Simulation summary

Q: What does r²SCAN+rVV10 give for Ti8Fe6IrRh [I4/mmm] (remark: doubtful)?
A: The magnetic moment per atom is 0.12 μB/atom.